DFT results

We ran r2SCAN meta-GGA on Pd1 Si2 Y1(001) [Pnma] (top layer Si, then Y) and found that its half the trace of the surface stress tensor (tensile positive) is 1.0 N/m. When P1 Ti1(10$\bar{1}$0) [P6$_3$/mmc] (top layer P (out of Ti$_2$P), then 2 Ti (out of Ti$_2$P) and 2 P) is calculated with r2SCAN meta-GGA, the half the trace of the surface stress tensor (tensile positive) is 0.9 N/m. We ran r²SCAN+rVV10 on Ca5 Se4 Te1(310) [I4/m] (top layer Ca, then Ca$_3$TeSe$_4$) and found that its half the trace of the surface stress tensor (tensile positive) is 1.0 N/m. We ran r2SCAN meta-GGA on B2 ScAg(110) (top layer ScAg, then ScAg) and found that its half the trace of the surface stress tensor (tensile positive) is 1.3 N/m.